* Sc6IrO12 (space group R-3): HSE06 calculated band-gap energy 2.03 eV
* V3Ru (space group Pm-3n), in the V3Co lattice: WC calculated band-gap energy 0.00 eV
* SrRuN3 (space group P2/m): r2SCAN calculated band-gap energy 0.00 eV
* LaMnIrSi2 (space group I-4m2): r2SCAN calculated band-gap energy 0.00 eV
* LaAlTe2 (space group P1): HSE06 calculated band-gap energy 0.68 eV
* SrAg2SiSe2S2 (space group C2): HSE06 calculated band-gap energy 1.32 eV
* LuScAs2O8 (space group I-4m2): LDA calculated band-gap energy 3.74 eV
* antiperovskite Tb3AlC: r2SCAN (remark: 4f levels left out) calculated band-gap energy 0.00 eV
* AmCl3·6H2O (space group P2/c): r²SCAN+rVV10 calculated band-gap energy 0.81 eV
* YAs3O9 (space group Cc): HSE06 calculated band-gap energy 5.46 eV
* K2Cd3F8 (space group R-3m): DD-RSH-CAM with spin-orbit coupling calculated band-gap energy 10.16 eV
* magnesium pyrovanadate (space group P-1), -1% [010] uniaxial strain: HISS (remark: doubtful: the cell isn't fully relaxed) calculated band-gap energy 5.36 eV
* antiperovskite Ca3SnO (space group Pm-3m), biaxial ε∥ = -0.75%, (111) plane: HSE06 calculated band-gap energy 0.37 eV
* strontium oxyorthosilicate (space group I4/mcm): HSE03 calculated band-gap energy 5.29 eV
* Ni2CuIn4 (space group R-3m), in the Ni2CuSn4 lattice: HSE06 calculated band-gap energy 0.00 eV
* CuScSeTe (space group R3m): r2SCAN calculated band-gap energy 0.19 eV